Simulation summary

ZnGaAlTeSe3 (P1)
functional: r²SCAN+rVV10
vibrational free energy (50 K): 31 meV/atom
vibrational free energy (100 K): 26 meV/atom
vibrational free energy (200 K): 5 meV/atom
vibrational free energy (298 K): -26 meV/atom
vibrational free energy (600 K): -166 meV/atom
vibrational free energy (1000 K): -410 meV/atom

orthorhombic NaTa3O8 (Ibam, orthorhombic)
functional: r2SCAN meta-GGA
vibrational free energy (50 K): 70 meV/atom
vibrational free energy (100 K): 68 meV/atom
vibrational free energy (200 K): 59 meV/atom
vibrational free energy (298 K): 42 meV/atom
vibrational free energy (600 K): -44 meV/atom
vibrational free energy (1000 K): -213 meV/atom

La2CoCrO6 (R-3)
functional: r²SCAN+U
vibrational free energy (50 K): 62 meV/atom
vibrational free energy (100 K): 61 meV/atom
vibrational free energy (200 K): 51 meV/atom
vibrational free energy (298 K): 34 meV/atom
vibrational free energy (600 K): -55 meV/atom
vibrational free energy (1000 K): -229 meV/atom

cubic Al8SbAs7 (F-43m, cubic)
functional: r2SCAN meta-GGA
vibrational free energy (50 K): 43 meV/atom
vibrational free energy (100 K): 40 meV/atom
vibrational free energy (200 K): 26 meV/atom
vibrational free energy (298 K): 2 meV/atom
vibrational free energy (600 K): -112 meV/atom
vibrational free energy (1000 K): -321 meV/atom

ZrAl3-type Pd3In (I4/mmm)
functional: r2SCAN meta-GGA
vibrational free energy (50 K): 23 meV/atom
vibrational free energy (100 K): 19 meV/atom
vibrational free energy (200 K): -5 meV/atom
vibrational free energy (298 K): -39 meV/atom
vibrational free energy (600 K): -190 meV/atom
vibrational free energy (1000 K): -449 meV/atom

tetragonal Y2Pd2In (P4/mbm, tetragonal)
functional: r2SCAN meta-GGA
vibrational free energy (50 K): 19 meV/atom
vibrational free energy (100 K): 12 meV/atom
vibrational free energy (200 K): -15 meV/atom
vibrational free energy (298 K): -55 meV/atom
vibrational free energy (600 K): -220 meV/atom
vibrational free energy (1000 K): -499 meV/atom

orthorhombic Mn2TiS4 (Imma, orthorhombic)
functional: r2SCAN meta-GGA
vibrational free energy (50 K): 37 meV/atom
vibrational free energy (100 K): 34 meV/atom
vibrational free energy (200 K): 19 meV/atom
vibrational free energy (298 K): -7 meV/atom
vibrational free energy (600 K): -128 meV/atom
vibrational free energy (1000 K): -347 meV/atom

NbCoGe (Pnma)
functional: r2SCAN meta-GGA
vibrational free energy (50 K): 38 meV/atom
vibrational free energy (100 K): 36 meV/atom
vibrational free energy (200 K): 22 meV/atom
vibrational free energy (298 K): -2 meV/atom
vibrational free energy (600 K): -118 meV/atom
vibrational free energy (1000 K): -330 meV/atom

trigonal MgPtTeO6 (P-31c, trigonal)
functional: r2SCAN meta-GGA
vibrational free energy (50 K): 77 meV/atom
vibrational free energy (100 K): 76 meV/atom
vibrational free energy (200 K): 69 meV/atom
vibrational free energy (298 K): 56 meV/atom
vibrational free energy (600 K): -18 meV/atom
vibrational free energy (1000 K): -171 meV/atom

trigonal Ba3Mg2Cu2P4 (P-3m1, trigonal)
functional: r2SCAN meta-GGA
vibrational free energy (50 K): 32 meV/atom
vibrational free energy (100 K): 28 meV/atom
vibrational free energy (200 K): 8 meV/atom
vibrational free energy (298 K): -22 meV/atom
vibrational free energy (600 K): -157 meV/atom
vibrational free energy (1000 K): -394 meV/atom

cubic IrPTe (P213, cubic)
functional: r2SCAN meta-GGA
vibrational free energy (50 K): 41 meV/atom
vibrational free energy (100 K): 39 meV/atom
vibrational free energy (200 K): 25 meV/atom
vibrational free energy (298 K): 2 meV/atom
vibrational free energy (600 K): -112 meV/atom
vibrational free energy (1000 K): -321 meV/atom

infinite-layer SrFeO2
functional: r²SCAN+U
vibrational free energy (50 K): 49 meV/atom
vibrational free energy (100 K): 47 meV/atom
vibrational free energy (200 K): 36 meV/atom
vibrational free energy (298 K): 15 meV/atom
vibrational free energy (600 K): -89 meV/atom
vibrational free energy (1000 K): -283 meV/atom

rhombohedral RbErO2 (R-3m, rhombohedral)
functional: r2SCAN meta-GGA
vibrational free energy (50 K): 45 meV/atom
vibrational free energy (100 K): 42 meV/atom
vibrational free energy (200 K): 27 meV/atom
vibrational free energy (298 K): 2 meV/atom
vibrational free energy (600 K): -112 meV/atom
vibrational free energy (1000 K): -322 meV/atom

orthorhombic BiSeBr (Pnma, orthorhombic)
functional: r²SCAN+rVV10
vibrational free energy (50 K): 17 meV/atom
vibrational free energy (100 K): 9 meV/atom
vibrational free energy (200 K): -22 meV/atom
vibrational free energy (298 K): -65 meV/atom
vibrational free energy (600 K): -241 meV/atom
vibrational free energy (1000 K): -534 meV/atom

O1-NiO2
functional: r²SCAN+U+rVV10
vibrational free energy (50 K): 89 meV/atom
vibrational free energy (100 K): 89 meV/atom
vibrational free energy (200 K): 84 meV/atom
vibrational free energy (298 K): 75 meV/atom
vibrational free energy (600 K): 15 meV/atom
vibrational free energy (1000 K): -117 meV/atom

CdMn2O4 (I41/amd)
functional: r²SCAN+U
vibrational free energy (50 K): 64 meV/atom
vibrational free energy (100 K): 62 meV/atom
vibrational free energy (200 K): 53 meV/atom
vibrational free energy (298 K): 36 meV/atom
vibrational free energy (600 K): -53 meV/atom
vibrational free energy (1000 K): -226 meV/atom

orthorhombic Sc2InIrO8 (Cmmm, orthorhombic)
functional: r2SCAN meta-GGA
vibrational free energy (50 K): 67 meV/atom
vibrational free energy (100 K): 65 meV/atom
vibrational free energy (200 K): 57 meV/atom
vibrational free energy (298 K): 41 meV/atom
vibrational free energy (600 K): -44 meV/atom
vibrational free energy (1000 K): -212 meV/atom

tetragonal V2Co2GaSb (I-42d, tetragonal)
functional: r2SCAN meta-GGA
vibrational free energy (50 K): 41 meV/atom
vibrational free energy (100 K): 39 meV/atom
vibrational free energy (200 K): 26 meV/atom
vibrational free energy (298 K): 3 meV/atom
vibrational free energy (600 K): -108 meV/atom
vibrational free energy (1000 K): -314 meV/atom

monoclinic Be2Si2As3P (C2, monoclinic)
functional: r2SCAN meta-GGA
vibrational free energy (50 K): 60 meV/atom
vibrational free energy (100 K): 58 meV/atom
vibrational free energy (200 K): 49 meV/atom
vibrational free energy (298 K): 31 meV/atom
vibrational free energy (600 K): -60 meV/atom
vibrational free energy (1000 K): -238 meV/atom

monoclinic Pb3TiO5 (P21, monoclinic)
functional: r2SCAN meta-GGA
vibrational free energy (50 K): 49 meV/atom
vibrational free energy (100 K): 45 meV/atom
vibrational free energy (200 K): 27 meV/atom
vibrational free energy (298 K): 0.0 meV/atom
vibrational free energy (600 K): -122 meV/atom
vibrational free energy (1000 K): -339 meV/atom

triclinic InPSe2S2 (P1, triclinic)
functional: r²SCAN+rVV10
vibrational free energy (50 K): 39 meV/atom
vibrational free energy (100 K): 34 meV/atom
vibrational free energy (200 K): 14 meV/atom
vibrational free energy (298 K): -15 meV/atom
vibrational free energy (600 K): -147 meV/atom
vibrational free energy (1000 K): -380 meV/atom

monoclinic MgCo3MnO8 (C2, monoclinic)
functional: r²SCAN+U
vibrational free energy (50 K): 83 meV/atom
vibrational free energy (100 K): 82 meV/atom
vibrational free energy (200 K): 77 meV/atom
vibrational free energy (298 K): 67 meV/atom
vibrational free energy (600 K): 3 meV/atom
vibrational free energy (1000 K): -136 meV/atom

Zr3Ni4Bi4 (I-42m)
functional: r2SCAN meta-GGA
vibrational free energy (50 K): 28 meV/atom
vibrational free energy (100 K): 23 meV/atom
vibrational free energy (200 K): 3 meV/atom
vibrational free energy (298 K): -29 meV/atom
vibrational free energy (600 K): -170 meV/atom
vibrational free energy (1000 K): -416 meV/atom

cubic AlF3 (Im-3, cubic)
functional: r2SCAN meta-GGA
vibrational free energy (50 K): 72 meV/atom
vibrational free energy (100 K): 71 meV/atom
vibrational free energy (200 K): 64 meV/atom
vibrational free energy (298 K): 50 meV/atom
vibrational free energy (600 K): -27 meV/atom
vibrational free energy (1000 K): -184 meV/atom

trigonal Mg2Ga2Se2S3 (P-3m1, trigonal)
functional: r²SCAN+rVV10
vibrational free energy (50 K): 38 meV/atom
vibrational free energy (100 K): 35 meV/atom
vibrational free energy (200 K): 20 meV/atom
vibrational free energy (298 K): -6 meV/atom
vibrational free energy (600 K): -126 meV/atom
vibrational free energy (1000 K): -345 meV/atom

calcium ferrite-type CaAl2O4 (Pnma)
functional: r2SCAN meta-GGA
vibrational free energy (50 K): 82 meV/atom
vibrational free energy (100 K): 82 meV/atom
vibrational free energy (200 K): 78 meV/atom
vibrational free energy (298 K): 68 meV/atom
vibrational free energy (600 K): 5 meV/atom
vibrational free energy (1000 K): -132 meV/atom

monoclinic Cs2NiP2S6 (P21/c, monoclinic)
functional: r²SCAN+rVV10
vibrational free energy (50 K): 41 meV/atom
vibrational free energy (100 K): 36 meV/atom
vibrational free energy (200 K): 16 meV/atom
vibrational free energy (298 K): -13 meV/atom
vibrational free energy (600 K): -144 meV/atom
vibrational free energy (1000 K): -375 meV/atom

NiNb2O6 (P321)
functional: r²SCAN+U
vibrational free energy (50 K): 70 meV/atom
vibrational free energy (100 K): 69 meV/atom
vibrational free energy (200 K): 61 meV/atom
vibrational free energy (298 K): 47 meV/atom
vibrational free energy (600 K): -33 meV/atom
vibrational free energy (1000 K): -194 meV/atom

tetragonal Ni8Ge (I4/mmm, tetragonal)
functional: r2SCAN meta-GGA
vibrational free energy (50 K): 37 meV/atom
vibrational free energy (100 K): 35 meV/atom
vibrational free energy (200 K): 22 meV/atom
vibrational free energy (298 K): -2 meV/atom
vibrational free energy (600 K): -118 meV/atom
vibrational free energy (1000 K): -331 meV/atom

orthorhombic RbP4N7 (Pnma, orthorhombic)
functional: r2SCAN meta-GGA
vibrational free energy (50 K): 109 meV/atom
vibrational free energy (100 K): 108 meV/atom
vibrational free energy (200 K): 103 meV/atom
vibrational free energy (298 K): 92 meV/atom
vibrational free energy (600 K): 31 meV/atom
vibrational free energy (1000 K): -98 meV/atom

tetragonal CsPb (I41/acd, tetragonal)
functional: r2SCAN meta-GGA
vibrational free energy (50 K): 5 meV/atom
vibrational free energy (100 K): -10 meV/atom
vibrational free energy (200 K): -56 meV/atom
vibrational free energy (298 K): -115 meV/atom
vibrational free energy (600 K): -340 meV/atom
vibrational free energy (1000 K): -699 meV/atom

triclinic ScSeS (P-1, triclinic)
functional: r2SCAN meta-GGA
vibrational free energy (50 K): 35 meV/atom
vibrational free energy (100 K): 31 meV/atom
vibrational free energy (200 K): 14 meV/atom
vibrational free energy (298 K): -14 meV/atom
vibrational free energy (600 K): -141 meV/atom
vibrational free energy (1000 K): -369 meV/atom